At the r²SCAN+rVV10 level, P [Amm2] shows a unit cell volume (12 atoms) of 257.2 Å³ and a volume per atom of 21.43 Å³. According to r²SCAN+rVV10, monoclinic Al8Sb7N [C2] has a unit cell volume of 823.7 Å³, a number of atoms in the cell of 32 and a volume per atom of 25.74 Å³. At the r2SCAN level, ScPd2 [Fd-3m] (remark: doubtful: two programs disagree under PBEsol) shows a unit cell volume (24 atoms) of 413.8 Å³ and a volume per atom of 17.24 Å³. According to r2SCAN, orthorhombic TiIn2Ge [Pmmn] has a unit cell volume (Z = 18) of 1546 Å³. According to PBE, orthorhombic Sc3CoC4 [Immm] has a unit cell volume of 177.7 Å³ and a number of formula units Z of 2. At the rev-vdW-DF2 level, laitakarite (Bi4Se3) shows a unit cell volume (hexagonal axes) of 644.2 Å³ and a number of atoms in the cell of 21. At the r²SCAN+rVV10 level, Hf15N16 [R-3m] shows a unit cell volume (hexagonal axes) of 1108 Å³ and a number of atoms in the cell of 93. At the PBEsol level, beta-antimony tetroxide shows a unit cell volume (24 atoms) of 306.3 Å³. According to PET-MAD-S 1.6 (machine-learned potential), rhombohedral NaAsF4 [R-3m] has a unit cell volume (hexagonal axes, Z = 3) of 226.9 Å³. According to r2SCAN, Ga2Al5P4As3 [R3m] has a unit cell volume (hexagonal axes, 42 atoms) of 899.9 Å³ and a volume per atom of 21.43 Å³. According to r²SCAN+rVV10, orthorhombic LiMnVO4 [Imma] has a unit cell volume (28 atoms) of 286.7 Å³. According to r²SCAN+U, orthorhombic SrMnHf2O6 [Pmc21] has a unit cell volume of 262.0 Å³, a number of formula units Z of 2 and a volume per atom of 13.10 Å³. At the PBEsol level, orthorhombic CuAl2AsSe2 [F222] (remark: doubtful: it relaxed to a cell whose proportions differ from the given one's by over 8%) shows a unit cell volume of 526.4 Å³ and a number of formula units Z of 4. At the r²SCAN+D3 level, hexagonal NbCo3 [P63mc] shows a unit cell volume (24 atoms) of 296.2 Å³. At the r2SCAN level, NiZnP2 [P-3m1] shows a unit cell volume of 57.28 Å³ and a number of atoms in the cell of 4. According to HSE06, hexagonal AcHCl2 [P63/mmc] has a unit cell volume of 219.8 Å³ and a number of formula units Z of 2. According to PBEsol+D3, trigonal MgZn5S3Se3 [P3m1] has a unit cell volume of 255.0 Å³ and a number of formula units Z of 1. According to MEAM (force field), rhombohedral NiFe [R-3m] has a unit cell volume (hexagonal axes) of 68.78 Å³ and a number of atoms in the cell of 6. According to r2SCAN, hexagonal La7Ni3 [P63mc] has a unit cell volume of 571.2 Å³, a number of atoms in the cell of 20 and a volume per atom of 28.56 Å³. According to r²SCAN+rVV10, monoclinic Y6Si2BiSe3 [C2/m] has a unit cell volume of 615.1 Å³ and a number of atoms in the cell of 24. According to LDA, hexagonal Ti2Sn [P63/mmc] has a unit cell volume of 103.6 Å³, a number of formula units Z of 2 and a volume per atom of 17.26 Å³. According to SevenNet-0 (machine-learned potential), In3NPAs [P3m1] has a unit cell volume of 141.9 Å³ and a number of formula units Z of 1. According to r2SCAN, AuSiAs [R3m] has a unit cell volume (hexagonal axes, 9 atoms) of 203.8 Å³. At the r2SCAN level, ZrNb13N [P4/mmm] shows a unit cell volume (45 atoms) of 776.7 Å³.